Calculations on intermetallic VWPd in No. 129 with r²SCAN yield a bulk modulus of 223 GPa.
Calculations on CaIr2SiPb in I4mm with PET-OMAD-S (machine-learned potential) yield a bulk modulus of 100 GPa.
Calculations on Chevrel-phase Mo$_{3}$S$_{4}$ with r²SCAN+rVV10 yield a bulk modulus of 77 GPa.
Calculations on intermetallic Pt$_{2}$TiIn in No. 59 with r²SCAN yield a bulk modulus of 186 GPa.
Calculations on intermetallic FeCo$_{5}$Al$_{6}$ in No. 65 with GGA-PBEsol yield a bulk modulus of 195 GPa.
With r²SCAN, we obtain for TiCuP2 in P4/nmm a bulk modulus of 138 GPa.
Calculations on VAg3Cu2 in P4/mmm with GGA-PBEsol (remark: not the ground state; doubtful) yield a bulk modulus of 148 GPa.
With SevenNet-0 (machine-learned potential), we obtain for calcium scandium titanium oxide (CaSc$_{2}$TiO$_{6}$) in No. 148 a bulk modulus of 94 GPa.
Calculations on gallium antimonate in No. 12 with PET-OMat-S (machine-learned potential) yield a bulk modulus of 147 GPa.
Calculations on calcium silver nickel fluoride (CaAgNiF$_{6}$) in No. 15 with r²SCAN+U yield a bulk modulus of 67 GPa.
With GGA-PBEsol, we obtain for calcium magnesium rhodium nitride (CaMg$_{3}$Rh$_{4}$N$_{4}$) in No. 121 a bulk modulus of 138 GPa.
Calculations on MoSe$_{2}$Te$_{2}$W in No. 187 with rVV10 yield a bulk modulus of 46 GPa.